Simulation summary

## Ba3PbUS6 in R-3c
r2SCAN+rVV10 shifted to the HSE06 gap results
RI at 589 nm (polarization ⊥ c): 2.36
refractive index nc at 589 nm: 2.49